KPuTe4 (P4/nbm) / r2SCAN+rVV10 shifted to the HSE06 gap / calculated optical absorption onset relative to E_g: 0.07 eV / direct-transition absorption onset at α = 10 × 10⁴ cm⁻¹: 1.83 eV / linear absorption coefficient (direct transitions, 589 nm): 17 per μm / photovoltaic efficiency limit of a 0.5 μm film from direct optical transitions: 31.1 %
Ba2 La1 Se4 Tl1 (#10) / r2SCAN+rVV10 shifted to the HSE06 gap / calculated optical absorption onset relative to E_g: 1.37 eV / direct-transition absorption onset at α = 10 × 10⁴ cm⁻¹: 3.10 eV / linear absorption coefficient (direct transitions, 589 nm): 0.43 per μm / photovoltaic efficiency limit of a 0.5 μm film from direct optical transitions: 6.6 %
Ba2 Cu2 S5 Th1 (#12) / r2SCAN shifted to the HSE06 gap / calculated optical absorption onset relative to E_g: 0.22 eV / direct-transition absorption onset at α = 10 × 10⁴ cm⁻¹: 3.38 eV / linear absorption coefficient (direct transitions, 589 nm): 1.3 per μm / photovoltaic efficiency limit of a 0.5 μm film from direct optical transitions: 19.4 %
CsLi2BiI6 (R-3) / r2SCAN shifted to the HSE06 gap + SOC / calculated optical absorption onset relative to E_g: 0.09 eV / direct-transition absorption onset at α = 10 × 10⁴ cm⁻¹: 2.66 eV / linear absorption coefficient (direct transitions, 589 nm): 0.00 per μm / photovoltaic efficiency limit of a 0.5 μm film from direct optical transitions: 9.9 %